Computed values

When a C-on-Bi substitution in antiperovskite Mg₃BiN is calculated with r2SCAN with HSE06 band edges, the FWHM at room temperature of the luminescence from electron capture by a centre of charge 0 is 0.33 eV. We ran DFT-PBEsol on rhombohedral Sr₂PtZn (#160) and found that its Θ_D (elastic) is 143.4 K. We ran r2SCAN+U on triclinic Li₆CuB₄O₁₀ (#2) and found that its enthalpy of formation is -2.41 eV/atom. When tetragonal Mg₂CuAg (#123) is calculated with DFT (r2SCAN), the reflectivity for light of wavelength 450 nm is 82 %, the reflectivity for light of wavelength 550 nm is 81 %, the reflectivity for light of wavelength 633 nm is 70 % and the reflectivity for light of wavelength 650 nm is 68 %. We ran hybrid DFT (HSE06) on a Fe-on-Cu substitution (11-fold site) in rhombohedral MgYSc₂Cu₄ (#166) (1 in 16) and found that its DOS within ~0.4 eV of E_F is 0.498 states/eV per atom. When PtSe2 (C2/m) is calculated with rVV10, the DOS within ~0.4 eV of E_F is 0.254 states/eV per atom and the Γ-point frequency of the computational cell's topmost phonon branch is 213.8 cm-1. We ran DFT (r2SCAN) on orthorhombic BaTi₂O₅ (#62) and found that its static ε_r is 18.8. In experiments on BaTi2O5 (C2), the static permittivity is 163 (ceramic, 213 K, at 1 MHz). When tetragonal TiIr₅Ga₄ (#123) is calculated with DFT (r2SCAN), the Ir spin moment magnitude (with SOC) is 0.09 μ_B. When the (100) tetragonal NiIn₃ surface (#136) (10.1 Å film) is calculated with GAM, the DOS within ~0.2 eV of E_F is 0.559 states/eV per atom. When orthorhombic Na₂LaInF₈ (#47) is calculated with hybrid DFT (HSE06), the calculated E_g is 6.75 eV. When the (001) tetragonal YNi₄P₂ surface (#136) (3.6 Å film) is calculated with DFT-PBEsol, the WF is 4.20 eV. We ran G₀W₀@r2SCAN on rhombohedral BeBON (#160) and found that its calculated G0W0+SOC direct band gap is 8.71 eV and its calculated energy difference between the lowest direct and fundamental quasiparticle gaps (G₀W₀ including spin–orbit coupling) is 1.11 eV. We ran r2SCAN+rVV10 on triclinic La₂Bi₇O₁₄ (#1) and found that its monolayer thickness t (top to bottom atomic plane) is 6.05 angstrom, its interlayer d-spacing of the bulk is 9.20 angstrom and its closest atomic contact between neighboring layers is 3.35 angstrom. We ran r2SCAN+SOC on hexagonal Ba₂Zn₂Bi₂O (#194) (remark: The undoped crystal's own electrons and holes change the coefficient by 10 μV/K or more up to 10¹⁸ per cm³ at 300 K, up to 10¹⁹ at 600 K and up to 10²⁰ at 900 K, and the second set's often at heavier doping and lower temperature too. Those values, of which some even have their sign reversed, hang on the gap, and on giving electrons and holes the same relaxation time. r2SCAN can close a real gap) and found that its undoped Seebeck coefficient at 600 K is -45 uV/K and its undoped Seebeck coefficient at 900 K is -75 uV/K. When La2Ir2GeSi (P4mm) is calculated with DFT-PBEsol, the incompressibility is 77 GPa. We ran DFT (r2SCAN) on the InGaAs₂ (110)–Au interface and found that its energy per unit interface area is 0.584 J/m^2. When fluorite EuF₂ is calculated with DFT-PBE, the μ_spin(Eu) is 6.75 μ_B. We ran r2SCAN with HSE06's shift on amorphous indium-germanium-antimony-selenium (16 at.% In, 25 at.% Ge, 11 at.% Sb and 48 at.% Se) (remark: a learned potential made the glass) and found that its real part of the refractive index at 1550 nm is 3.962. When orthorhombic LiTl₂CuS₂ (#72) is calculated with r2SCAN+rVV10 shifted to the HSE06 gap, the long-wavelength refractive index is 3.10, the high-frequency dielectric constant is 9.60, the index of refraction n for 589 nm light is 3.96, the long-wavelength birefringence is 0.152, the optical birefringence at 589 nm is 0.486 and the absorption threshold for vertical transitions at α = 1 μm⁻¹ is 1.57 eV. We ran DFT (r2SCAN) on monoclinic LaMoN₃ (#11) and found that its enthalpy of formation is -1.07 eV/atom. When trigonal Rb₃CmV₂O₈ (#164) is calculated with DFT (r2SCAN), the V_zz(V) is -2.06 ×10²¹ V/m², the asymmetry parameter η of the V EFG tensor is 0.00, the unsigned quadrupole coupling constant (QCC) of V is 2.60 MHz and the highest-frequency V NQR line is 0.556 MHz. When orthorhombic Dy₂OS₂ (#62) is calculated with DFT (r2SCAN), the average net Bader charge per Dy atom is 2.05 e, the average net Bader charge per O atom is -1.39 e and the average net Bader charge per S atom is -1.36 e. We ran hybrid DFT (HSE06) on monoclinic HfZrSe₄ (#12) and found that its calculated E_g is 0.93 eV. We ran DFT (r2SCAN) on Hf2Cu7 (C2/m) and found that its density of states at the Fermi energy is 0.56 per eV per atom. We ran DFT (r2SCAN) on monoclinic MgAl₂B₂₈ (#8) and found that its mean atomic volume is 7.8 Å³ per atom. When orthorhombic Rb₂Pt(CN)₄ (#74) is calculated with r2SCAN shifted to the HSE06 gap, the long-wavelength refractive index is 1.70, the high-frequency dielectric constant is 2.89, the index of refraction n for 589 nm light is 1.74, the long-wavelength birefringence is 0.173, the optical birefringence at 589 nm is 0.149 and the V_d is 19. We ran r2SCAN+rVV10 on the rutile-type RuO₂ (101)/cation-ordered rock-salt Li₃NbO₄ (110) interface and found that its shortest nearest-neighbor distance across the interface is 1.96 angstrom and its interfacial dipole is 0.60 eV. We ran DFT (r2SCAN) on tetragonal La₂Rh₃AuGe₄ (#115) and found that its electron occupation of the 5d subshell per gold atom is 9.5, its Au 5d-band center vs. E_F (occupied states) is -5.37 eV, its electron occupation of the 4s subshell per germanium atom is 1.4, its Ge 4s-band center vs. E_F (occupied states) is -8.98 eV, its electron occupation of the 4p subshell per germanium atom is 2.8 and its Ge 4p-band center vs. E_F (occupied states) is -3.28 eV. When Sn3Ta4O16 (I-43m) (ion: H, by: interstitial, directions: 3) is calculated with r2SCAN (on a learned potential's structures, which DFT didn't relax again where its forces were small, with any size correction from that potential's own relaxations), the 3D migration barrier of interstitial H is 0.76 eV. When orthorhombic Rb₂Li₄BiSb (#25) is calculated with r2SCAN+rVV10 shifted to the HSE06 gap, the calculated offset of the absorption onset above the band gap is 0.58 eV, the absorption threshold for vertical transitions at α = 10 μm⁻¹ is 2.36 eV, the direct absorption coefficient at 589 nm is 4.6 per μm and the η_max of an ideal 0.5 μm thick solar cell (direct transitions only) is 22.2 %. When electrons in Hg3SeS2 (Cmc21) is calculated with HSE06+SOC, the thermopower at 600 K for a doping level of 1e+18 cm⁻³ is -161 uV/K and the thermopower at 600 K for a doping level of 1e+19 cm⁻³ is -78 uV/K. We ran DFT (r2SCAN) on double perovskite Sr₂CrTaO₆ (spins ferromagnetic) and found that its enthalpy of formation is -3.17 eV/atom.